Calculated properties

formula & symmetry & functional & electron mass parallel to the c-axis [mₑ] & electron effective mass along b [mₑ] & a-axis electron effective mass [mₑ] \\
\hline
orthorhombic Sc$_2$TeSe$_2$ & Immm, no. 71 & r²SCAN+rVV10 & 0.48 & 0.56 & 0.84 \\